Computed values

Formula  Symmetry  Method  Remark  Result
ZnCo2Cl6  C2/c  r2SCAN+U+rVV10  -  Néel temperature TN 10 K; magnetic transition temperature (MFA) 26 K; ΘCW -29 K; bandwidth of spin-wave excitations 4.4 meV; maximum spin-wave velocity 1.8 km s⁻¹; minimum magnon velocity v_min 1.1 km s⁻¹
rhombohedral BaCr3(BO3)4  R32  r2SCAN+U  metallic, and in good metals electrons carry most of the heat  B/G ratio 2.31; vl 7.82 km s⁻¹; transverse wave speed cT 4.10 km s⁻¹; Debye velocity 4.58 km s⁻¹; T_Debye 629 K; κL,min 1.9 W/(m·K)
Ga4AlP4Sb  Imm2  DFT (PBEsol)  doubtful  εs 14
rhombohedral Sr2Cu15Ga2  R-3m  r2SCAN meta-GGA  -  density of states at the Fermi energy 0.40 per eV per atom